Simulation summary

InB$_3$P$_4$ (P$\bar{4}$m2) was studied in DFT-HSE06, where its computed band gap equals 0.7 eV.